VASP (PBEsol with hybrid band edges) run on WS2 (dopant: Nb, doping density: 10^17.4/cm³, growth: 650 °C at anion share 0.3) finished: log10 of the holes per cm³ = 16.57, log10 of the solubility per cm³ = 19.88, supersaturation = -0.763 eV
HSE (33% exact exchange) defect energies in mass action run on CdTe with 25% ZnTe, doped with 10^20.6 cm⁻³ Li, grown at 1000 °C with anion share 1 finished: log10 of the holes per cm³ = 19.39, log10 of the compensating charge per cm³ = 19.95, log10 of the solubility per cm³ = 21.03, supersaturation = -0.0690 eV
Our DFT code (r2SCAN) run on diamond (C) containing 10^19 B atoms/cm³ after growth at 1300 °C finished: log10 of the holes per cm³ = 17.80, log10 of the solubility per cm³ = 19.76, supersaturation = -0.455 eV
Our DFT code (r2SCAN) run on SnSe (dopant: Na, doping density: 10^19/cm³, growth: 200 °C at anion share 1) finished: log10 of the holes per cm³ = 19.08, supersaturation = -0.113 eV
HSE06 defect energies in mass action run on aluminum-doped 4H-SiC with a doping concentration of 10^20.7 cm⁻³, annealed at 1250 °C after growth at 2200 °C, an anion share of 1 and a hydrogen pressure of 10^−4 bar (remark: hydrogen from H2 or its compound with the anion, whichever gives it the lower chemical potential) finished: log10 of the holes per cm³ = 20.36, log10 of the solubility per cm³ = 20.30, supersaturation = 0.460 eV
Our DFT code (r2SCAN) run on 4H-SiC with aluminum and tin doping concentrations of 10^18.4 and 10^17.2 cm^-3, respectively, grown at 1650 °C, an anion share of 1 and a hydrogen pressure of 10^−1 bar (remark: hydrogen from H2 or its compound with the anion, whichever gives it the lower chemical potential) finished: log10 of the holes per cm³ = 17.75, log10 of the compensating charge per cm³ = 12.14, supersaturation = 0.372 eV
VASP (PBEsol with hybrid band edges) run on GaSb (dopant: Zn, doping density: 10^18.87/cm³, growth: 400 °C at anion share 0.8) finished: log10 of the holes per cm³ = 18.87, log10 of the compensating charge per cm³ = 13.21, log10 of the solubility per cm³ = 20.12, supersaturation = -0.428 eV
VASP (PBEsol with hybrid band edges) run on ZnTe (dopant: P, doping density: 10^17.65/cm³, growth: 400 °C at anion share 0.5) finished: log10 of the holes per cm³ = 17.56, acceptor level = 0.0447 eV, log10 of the compensating charge per cm³ = 12.42, supersaturation = 0.210 eV